crystal  symmetry  theory  result
K2Mn2TeO6  C2/m  r²SCAN+U  unit-cell volume (22 atoms) 324.5 Å³
Pb3HgSe2Te2  #160  DFT-r2SCAN  unit-cell volume (hexagonal axes) 741.1 Å³; number of formula units Z 3